Computed values

Within DFT-HSE06, β-HfB2O5 is found to have a cell volume (32 atoms) of 271.0 Å³.

SrO [Pm-3m] was studied in AFQMC, where its volume of the conventional unit cell equals 29.64 Å³ and its number of atoms in the cell equals 2.

Ba3SeTe2 [Immm] was studied in DFT-PBEsol, where its cell volume V equals 474.4 Å³ and its number of atoms in the cell equals 12.

Within PET-MAD-S 1.6 (machine-learned potential), Sr5Se3STe [Cm] is found to have a unit cell volume of 629.0 Å³ and a number of formula units Z of 2.

Ag4Ni [Immm] was studied in DFT-r2SCAN, where its volume of the unit cell equals 158.6 Å³ and its number of formula units Z equals 2.

Within SevenNet-0 (machine-learned potential), rock-salt InSb [Fm-3m] is found to have a cell volume (Z = 4) of 230.8 Å³.

Within DFT-r2SCAN, K2Cu3FeS4 [C222] is found to have a cell volume (20 atoms) of 387.8 Å³.

Within GFN1-xTB (tight binding), Al3P2As [Cm] is found to have a volume of the unit cell (24 atoms) of 514.1 Å³.

AlAg4Sc5 [P4/mmm] was studied in DFT-HSE06, where its unit cell volume (Z = 1) equals 200.7 Å³.

Rb2TcH9 [P-62m] was studied in DFT-r2SCAN, where its cell volume V equals 492.1 Å³, its number of formula units Z equals 3 and its volume per atom equals 13.67 Å³.

ordered Hf0.5Ti0.5O2 [Pmmm] was studied in DFT-PBE, where its volume of the conventional unit cell (12 atoms) equals 140.9 Å³.

rhombohedral AlBiO3 was studied in PET-OMAD-S (machine-learned potential), where its unit cell volume (hexagonal axes) equals 330.6 Å³, its number of formula units Z equals 6 and its volume per atom equals 11.02 Å³.